| crystal | symmetry | theory | result |
|---|---|---|---|
| tetragonal Rb2CuCl3 | No. 139 | SCAN | cell volume V (12 atoms) 353.1 Å³ |
| monoclinic TiZrSi2 | No. 12 | PET-MAD-S 1.6 (machine-learned potential) | unit cell volume 130.8 Å³; number of formula units Z 2; volume per atom 16.35 Å³ |